BaCr4S7 (P21/c) by r2SCAN → rigidity modulus 36 GPa, modulus of elasticity 90 GPa
ZrV2Se4 (Cm) by r2SCAN → rigidity modulus 42 GPa, modulus of elasticity 104 GPa
Ca2UO5 (C2/c) by r2SCAN → rigidity modulus 35 GPa, modulus of elasticity 94 GPa
Ca3AgIn2 (Cmmm) by r2SCAN → rigidity modulus 14.7 GPa, modulus of elasticity 39.2 GPa, Poisson's coefficient ν 0.33, ρ 4.66 g/cm3, modulus of hydrostatic compression 38.9 GPa, A_U 12
Cu3Si (tricopper silicide) (Imm2) by r2SCAN → rigidity modulus 62.8 GPa, modulus of elasticity 167 GPa, Poisson's coefficient ν 0.33, ρ 7.78 g/cm3, modulus of hydrostatic compression 162 GPa, A_U 0.22
KInSe2 (C2/c) by r2SCAN+rVV10 → rigidity modulus 8.4 GPa, modulus of elasticity 22.6 GPa, Poisson's coefficient ν 0.34, ρ 4.14 g/cm3, modulus of hydrostatic compression 21.5 GPa, A_U 3.1
Dion–Jacobson CsNdTa2O7 (P4/mmm) by r2SCAN → rigidity modulus 49.3 GPa, modulus of elasticity 124 GPa, Poisson's coefficient ν 0.26, ρ 7.27 g/cm3, modulus of hydrostatic compression 78.7 GPa, A_U 2.4
Ag2V2O7 (P-1) by r2SCAN+U → rigidity modulus 24 GPa, modulus of elasticity 63 GPa
ThB2O5 (P3121) by r2SCAN → rigidity modulus 109 GPa, modulus of elasticity 280 GPa
NiCu2Zn6 (P-3m1) by r2SCAN → rigidity modulus 41.9 GPa, modulus of elasticity 113 GPa, Poisson's coefficient ν 0.35, ρ 8.37 g/cm3, modulus of hydrostatic compression 125 GPa, A_U 8.6
Er2PtS (Cmcm) by r2SCAN → rigidity modulus 49 GPa, modulus of elasticity 127 GPa
La4PSeS2 (P2/m) by r2SCAN+rVV10 → rigidity modulus 44.5 GPa, modulus of elasticity 113 GPa, Poisson's coefficient ν 0.27, ρ 5.71 g/cm3, modulus of hydrostatic compression 81.4 GPa, A_U 1.7
KFe4HC13O13 (Cc) by r2SCAN+rVV10 → rigidity modulus 7.6 GPa, modulus of elasticity 19.7 GPa, Poisson's coefficient ν 0.30, ρ 2.36 g/cm3, modulus of hydrostatic compression 15.9 GPa, A_U 0.48
Ba4TiP4 (P-43n) by r2SCAN+rVV10 → rigidity modulus 19.9 GPa, modulus of elasticity 52.1 GPa, Poisson's coefficient ν 0.31, ρ 4.19 g/cm3, modulus of hydrostatic compression 45.3 GPa, A_U 0.30
LiCuCdSiSe4 (I-4) by r2SCAN+rVV10 → rigidity modulus 21 GPa, modulus of elasticity 56 GPa
Pd7InGa2 (I4/mmm) by r2SCAN+rVV10 → rigidity modulus 47 GPa, modulus of elasticity 128 GPa
Co2Ni13 (P-1) by r2SCAN → rigidity modulus 108 GPa, modulus of elasticity 279 GPa, Poisson's coefficient ν 0.29, ρ 9.26 g/cm3, modulus of hydrostatic compression 220 GPa, A_U 0.90
Sc3GaN (Cmcm) by r2SCAN → rigidity modulus 77.9 GPa, modulus of elasticity 188 GPa, Poisson's coefficient ν 0.21, ρ 4.29 g/cm3, modulus of hydrostatic compression 107 GPa, A_U 0.09
CrFe4 (Fmmm) by r2SCAN → rigidity modulus 87 GPa
Ti6MnCo5 (Immm) by r2SCAN → rigidity modulus 88.8 GPa, modulus of elasticity 225 GPa, Poisson's coefficient ν 0.27, ρ 6.66 g/cm3, modulus of hydrostatic compression 161 GPa, A_U 0.01
Mg2Ga6Sn (Imm2) by r2SCAN → rigidity modulus 22.0 GPa, modulus of elasticity 58.3 GPa, Poisson's coefficient ν 0.33, ρ 5.41 g/cm3, modulus of hydrostatic compression 55.3 GPa, A_U 0.65
Mg4Al3 (P6/mmm) by r2SCAN → rigidity modulus 24.0 GPa, modulus of elasticity 63.0 GPa, Poisson's coefficient ν 0.31, ρ 2.13 g/cm3, modulus of hydrostatic compression 54.4 GPa, A_U 0.73; vs expt.: Mg4Al3 (phase not stated): density 2.15 g/cm³
ZrTa3Co2 (Fmm2) by r2SCAN → rigidity modulus 58.4 GPa, modulus of elasticity 160 GPa, Poisson's coefficient ν 0.37, ρ 13.1 g/cm3, modulus of hydrostatic compression 204 GPa, A_U 0.56
NiAlSi (F-43m) by r2SCAN → rigidity modulus 71 GPa, modulus of elasticity 185 GPa